β-ZrSi was studied in PBEsol, where its unit cell volume (Z = 4) equals 137.9 Å³.

the Ca-Zr-Zn compound CaZr4Zn5 (space group P4/mmm) was studied in r2SCAN, where its conventional cell volume equals 192.8 Å³, its number of atoms in the cell equals 10 and its volume per atom equals 19.28 Å³.

Within r2SCAN+SOC, NbMo3CN3 (space group P3m1) is found to have a unit cell volume (8 atoms) of 82.37 Å³.

holmium phosphide (HoP5) (space group P21/m) was studied in r2SCAN, where its unit-cell volume (Z = 2) equals 241.9 Å³.

Within optB88-vdW, 1T-SnSSe is found to have a volume of the unit cell of 75.12 Å³ and a number of atoms in the cell of 3.

the Y-Cu-Al compound YCu3Al2 (space group Cmmm) was studied in OFR2, where its unit cell volume (12 atoms) equals 185.1 Å³.

titanium iron antimonide (Ti4Fe5Sb4) (space group P-43m) was studied in r2SCAN, where its unit cell volume equals 215.7 Å³ and its number of formula units Z equals 1.

Within PBEsol, the Mo-Au compound Mo3Au (space group Fm-3m) is found to have a cell volume (Z = 4) of 252.8 Å³.

the Ni-In-Sn compound Ni3In2Sn (space group P6/mmm) was studied in SG4, where its volume of the conventional unit cell (Z = 1) equals 100.5 Å³.

Within r2SCAN, zirconium tantalum carbide (ZrTa2C3) (space group Immm) is found to have a volume of the conventional unit cell (12 atoms) of 140.0 Å³.

TlMgZnBO3Br2 (space group R3) was studied in SevenNet-l3i5 (machine-learned potential), where its unit cell volume (hexagonal axes, 27 atoms) equals 649.0 Å³ and its volume per atom equals 24.04 Å³.

LaThI6 (space group Pm) was studied in r2SCAN+rVV10, where its cell volume V (Z = 2) equals 605.4 Å³.

Within MACE-MPA-0 (machine-learned potential), wurtzite BeO (space group P63mc) is found to have a unit-cell volume of 28.28 Å³ and a number of formula units Z of 2.

the Ca-Pd-Al compound Ca3Pd6Al2 (space group Im-3m) was studied in r2SCAN, where its volume of the conventional unit cell (Z = 4) equals 859.3 Å³.

cesium beryllium fluoride (CsBeF3) (space group Pnma) was studied in HSE06, where its conventional cell volume equals 383.2 Å³, its number of atoms in the cell equals 20 and its volume per atom equals 19.16 Å³.

BaMoSe4 (space group I41/a) was studied in PBEsol, where its unit cell volume (Z = 4) equals 737.6 Å³ and its volume per atom equals 30.73 Å³.

lanthanum bismuth selenide (La3BiSe3) (space group Cc) was studied in r2SCAN+rVV10, where its cell volume V equals 798.8 Å³ and its number of formula units Z equals 4.

lanthanum platinum antimonide (LaPtSb) (space group P63mc) was studied in r2SCAN, where its unit cell volume equals 153.0 Å³ and its number of atoms in the cell equals 6.

HfSn2SiO8 (space group Cmm2) was studied in r2SCAN, where its cell volume equals 264.8 Å³, its number of formula units Z equals 2 and its volume per atom equals 11.03 Å³.

Within HSE06, the Ni-Cu compound Ni5Cu (space group P4/mmm) is found to have a volume of the unit cell (6 atoms) of 66.47 Å³ and a volume per atom of 11.08 Å³.

Within r2SCAN+D4, Cu3(TeO3)2F2 (space group C2/m) is found to have a unit-cell volume of 353.1 Å³ and a number of formula units Z of 2.

the La-Sc-Au-Al compound La2ScAu3Al4 (space group P-4m2) was studied in r2SCAN, where its unit cell volume equals 216.6 Å³ and its number of formula units Z equals 1.

Within PBEsol, CsKAgInCl6 (space group F-43m) is found to have a unit cell volume (40 atoms) of 1100 Å³ and a volume per atom of 27.51 Å³.

Within PBE, iron indium carbide (Fe4In3C2) (space group P4/mmm) is found to have a conventional cell volume (Z = 2) of 244.6 Å³.

Within r2SCAN+rVV10, C9H8CuN4O3 (space group P-1) is found to have a cell volume V (Z = 2) of 521.5 Å³.

Within LDA, the Pd-Ni-Sn compound PdNiSn2 (space group P21/m) is found to have a unit cell volume of 137.8 Å³ and a number of formula units Z of 2.

cesium lithium manganese fluoride (Cs2LiMn3F12) (space group R-3m) was studied in PBE+U, where its unit cell volume (hexagonal axes) equals 871.6 Å³, its number of formula units Z equals 3 and its volume per atom equals 16.14 Å³.

Within PBE, barium tin fluoride (BaSnF6) (space group R-3) is found to have a cell volume (hexagonal axes, 24 atoms) of 378.7 Å³.

Be8PbGe7P16 (space group P-4) was studied in r2SCAN, where its cell volume V (Z = 1) equals 572.5 Å³.

Within GFN1-xTB (tight binding), copper silver cadmium iodide (CuAg3Cd2I8) (space group C2) is found to have a unit-cell volume of 1024 Å³ and a number of atoms in the cell of 28.

Ni2TaAl3 (space group Cmmm) was studied in HSE06, where its volume of the unit cell (Z = 2) equals 163.4 Å³ and its volume per atom equals 13.62 Å³.

Within r2SCAN, the La-Mg compound La5Mg (space group C2/m) is found to have a conventional cell volume (12 atoms) of 434.6 Å³.